Calculated properties

When Ti2HfMoC4 [C2/m] is calculated with DFT-HSE06, the conventional cell volume (16 atoms) is 168.8 Å³.
We ran DFT-r2SCAN on tetragonal PdPtSe₂ (palladium platinum selenide) [P4₂/m, No. 84] and found that its conventional cell volume is 318.9 Å³ and its number of formula units Z is 4.
We ran DFT-PBE on monoclinic HfZrSe₄ (hafnium zirconium selenide) [P2₁/m, No. 11] and found that its conventional cell volume is 282.4 Å³, its number of formula units Z is 2 and its volume per atom is 23.54 Å³.
When cubic intermetallic Ba₆Mg₂₃ [Fm3̄m, No. 225] is calculated with r2SCAN+rVV10, the conventional cell volume (Z = 4) is 3483 Å³.
We ran DFT-r2SCAN on trigonal intermetallic LiSc₃Zr₄Tc₁₆ [P3m1, No. 156] and found that its conventional cell volume is 401.3 Å³, its number of atoms in the cell is 24 and its volume per atom is 16.72 Å³.
When InAlAs2 [Cm] is calculated with DFT-PBEsol, the conventional cell volume is 609.2 Å³ and the number of formula units Z is 6.
We ran DFT-PBE on orthorhombic ordered CaZrS₀.₅Se₂.₅ [Amm2, No. 38] and found that its conventional cell volume is 573.9 Å³, its number of atoms in the cell is 20 and its volume per atom is 28.70 Å³.
When orthorhombic HgZn₄S₄Se [Imm2, No. 44] is calculated with DFT-PBEsol, the conventional cell volume is 420.0 Å³, the number of formula units Z is 2 and the volume per atom is 21.00 Å³.
We ran MACE-MPA-0 (machine-learned potential) on cubic intermetallic Li₂NaPb [Fm3̄m, No. 225] and found that its conventional cell volume (Z = 4) is 353.4 Å³ and its volume per atom is 22.09 Å³.
We ran PW91 on cubic Laves phase LuAl₂ [Fd3̄m, No. 227] and found that its conventional cell volume (24 atoms) is 463.1 Å³.
We ran r2SCAN+SOC on tetragonal intermetallic Ti₃CuAl₂ [P4/mmm, No. 123] and found that its conventional cell volume (6 atoms) is 92.12 Å³.
When tetragonal intermetallic YNi₄Rh₂ [I4/mmm, No. 139] is calculated with DFT-r2SCAN, the conventional cell volume is 191.7 Å³ and the number of atoms in the cell is 14.
When tetragonal NaAg₃Cl₃Br [P4/mmm, No. 123] is calculated with PET-MAD-S 1.6 (machine-learned potential), the conventional cell volume (Z = 1) is 179.8 Å³.
We ran r2SCAN+SOC on hexagonal intermetallic SrCu₃Al₂ [P6/mmm, No. 191] and found that its conventional cell volume (Z = 1) is 102.3 Å³.
We ran r2SCAN+U+rVV10 on triclinic RbCo₂PdBr₈ (rubidium cobalt palladium bromide) [P1̄, No. 2] and found that its conventional cell volume is 344.0 Å³, its number of atoms in the cell is 12 and its volume per atom is 28.67 Å³.
When monoclinic C₈H₆N₂S₆ [P2₁/c, No. 14] is calculated with r2SCAN+D3(BJ), the conventional cell volume (44 atoms) is 589.5 Å³.
When Sn4As7N [R3] is calculated with r2SCAN+rVV10, the conventional cell volume (hexagonal axes, 36 atoms) is 799.3 Å³ and the volume per atom is 22.20 Å³.
When KBiSe2 [R-3m] is calculated with HSE06+D3, the conventional cell volume (hexagonal axes) is 343.3 Å³ and the number of formula units Z is 3.
When monoclinic Pb₈Sn₂Se₆TeS₃ [Pm, No. 6] is calculated with SOGGA, the conventional cell volume is 544.2 Å³, the number of formula units Z is 1 and the volume per atom is 27.21 Å³.
When cubic Sr₂TiGeO₆ [Fm3̄m, No. 225] is calculated with SOGGA, the conventional cell volume is 453.3 Å³, the number of atoms in the cell is 40 and the volume per atom is 11.33 Å³.
We ran DFT-r2SCAN on hexagonal intermetallic YNiIr₄ [P6/mmm, No. 191] and found that its conventional cell volume is 196.7 Å³ and its number of formula units Z is 2.
When Cs2CdTiO4 [I-4] is calculated with r2SCAN+D3(BJ), the conventional cell volume (16 atoms) is 320.0 Å³.
When cubic intermetallic Pd₃In [Pm3̄m, No. 221] is calculated with DFT-PBEsol, the conventional cell volume is 62.61 Å³ and the number of formula units Z is 1.
We ran r2SCAN+rVV10 on Rb2GeBr4 [I4/mmm] and found that its conventional cell volume is 499.2 Å³ and its number of atoms in the cell is 14.